Calculated properties

At the r²SCAN+rVV10 level, Rb4KCuSb2 (space group R-3m) shows a conventional cell volume (hexagonal axes) of 920.9 Å³ and a number of formula units Z of 3.
According to GGA-PBEsol, K3RbNa4Te4 (space group P-43m) has a conventional cell volume of 469.7 Å³, a number of formula units Z of 1 and a volume per atom of 39.14 Å³.
At the r²SCAN+U+rVV10 level, RbCu<sub>2</sub>HgCl<sub>6</sub> (space group P-1) shows a conventional cell volume of 491.4 Å³, a number of formula units Z of 2 and a volume per atom of 24.57 Å³.
According to r²SCAN+D4, CuBr (space group Fm-3m) has a unit cell volume of 150.8 Å³ and a number of formula units Z of 4.
At the r²SCAN level, Y2MnRu5B2 (space group P4/mbm) shows a unit cell volume of 280.2 Å³, a number of atoms in the cell of 20 and a volume per atom of 14.01 Å³.
At the PET-OMat-S (machine-learned potential) level, La<sub>2</sub>Ir<sub>3</sub>CuTl<sub>4</sub> (space group P-4m2) shows a cell volume (10 atoms) of 233.4 Å³ and a volume per atom of 23.34 Å³.
At the GGA-PBEsol level, RuCoNiSi<sub>6</sub> (space group Imm2) shows a unit cell volume of 240.6 Å³ and a number of atoms in the cell of 18.
At the r²SCAN level, RbKSe6 (space group C2/m) shows a volume of the conventional unit cell of 514.9 Å³ and a number of formula units Z of 2.
At the optB88-vdW level, Ti<sub>2</sub>TaVC<sub>4</sub> (space group P2/m) shows a unit cell volume (8 atoms) of 81.59 Å³ and a volume per atom of 10.20 Å³.
At the r²SCAN+rVV10 level, Rb<sub>2</sub>TiNbSe<sub>4</sub> (space group P3m1) shows a unit cell volume of 193.7 Å³ and a number of atoms in the cell of 8.
According to MACE-MPA-0 (machine-learned potential), Ba<sub>3</sub>GeO (space group Imma) has a unit cell volume (20 atoms) of 636.5 Å³.
At the GGA-PBEsol level, ScAl<sub>5</sub>N<sub>6</sub> (space group P3m1) shows a unit-cell volume (12 atoms) of 132.6 Å³ and a volume per atom of 11.05 Å³.
According to r²SCAN+D4, Li<sub>2</sub>I<sub>3</sub> (space group C2/m) has a unit cell volume of 609.0 Å³ and a number of atoms in the cell of 20.
At the r²SCAN+rVV10 level, Ba2SrCaS4 (space group P2/m) shows a conventional cell volume of 229.6 Å³ and a number of formula units Z of 1.
According to r²SCAN+rVV10, C6H10O3N2·H2O (space group P1) has a unit-cell volume (24 atoms) of 187.2 Å³.
At the GGA-PBEsol level, In2AlGaAs2Sb2 (space group Pm) shows a cell volume of 227.0 Å³, a number of atoms in the cell of 8 and a volume per atom of 28.37 Å³.
At the GGA-PBE level, Al<sub>3</sub>AsSb<sub>2</sub> (space group I-4m2) shows a volume of the conventional unit cell (Z = 2) of 334.9 Å³ and a volume per atom of 27.91 Å³.
According to r²SCANh, lithium gallium sulfide (LiGaS<sub>2</sub>) (space group Pca2<sub>1</sub>) has a unit-cell volume of 638.1 Å³, a number of formula units Z of 8 and a volume per atom of 19.94 Å³.
According to r²SCAN, ZrTiSi<sub>2</sub> (space group Pmn2<sub>1</sub>) has a volume of the conventional unit cell (8 atoms) of 129.7 Å³.
At the PET-OMat-S (machine-learned potential) level, FeCo<sub>7</sub> (space group Fmmm) shows a cell volume of 351.2 Å³, a number of atoms in the cell of 32 and a volume per atom of 10.98 Å³.
According to PET-OMAD-S+D3(BJ) (machine-learned potential), LiBaN (space group Pnma) has a volume of the unit cell of 206.5 Å³, a number of formula units Z of 4 and a volume per atom of 17.21 Å³.
At the r²SCAN level, KBaLaTiO<sub>5</sub> (space group P4/nmm) shows a volume of the unit cell of 285.3 Å³ and a number of formula units Z of 2.
At the GGA-PBEsol level, BaCa<sub>4</sub>Te<sub>2</sub>Se<sub>3</sub> (space group Cm) shows a unit-cell volume of 592.0 Å³ and a number of formula units Z of 2.
At the PET-OMat-S (machine-learned potential) level, Ga<sub>4</sub>N<sub>3</sub>P (space group P3m1) shows a unit cell volume of 109.8 Å³, a number of formula units Z of 1 and a volume per atom of 13.72 Å³.
At the r²SCAN level, RbCdSbBr3Cl3 (space group P1) shows a conventional cell volume of 318.0 Å³ and a number of atoms in the cell of 9.
According to PET-OMat-S (machine-learned potential), Mo<sub>2</sub>Co (space group I4/mcm) has a volume of the unit cell of 167.8 Å³, a number of atoms in the cell of 12 and a volume per atom of 13.99 Å³.
At the r²SCAN+rVV10 level, Na<sub>2</sub>SnSe<sub>3</sub> (space group P2<sub>1</sub>/c) shows a unit-cell volume (Z = 4) of 655.9 Å³ and a volume per atom of 27.33 Å³.
According to PBE+D3(BJ), In<sub>2</sub>Ga<sub>2</sub>SSe<sub>3</sub> (space group P3m1) has a unit cell volume of 209.6 Å³ and a number of formula units Z of 1.
According to r²SCAN+rVV10, BaMg<sub>2</sub>In<sub>2</sub> (space group I4/mmm) has a volume of the conventional unit cell (10 atoms) of 294.7 Å³.
At the GGA-PBEsol level, Hg4S3Te (space group Cm) shows a conventional cell volume of 438.7 Å³, a number of formula units Z of 2 and a volume per atom of 27.42 Å³.
At the r²SCAN level, Ca<sub>2</sub>MgS<sub>3</sub> (space group C2/m) shows a unit cell volume of 508.3 Å³ and a number of formula units Z of 4.
At the MACE-MPA-0 (machine-learned potential) level, BaMg<sub>2</sub>Sb<sub>2</sub> (space group P-3m1) shows a conventional cell volume (Z = 1) of 163.5 Å³ and a volume per atom of 32.69 Å³.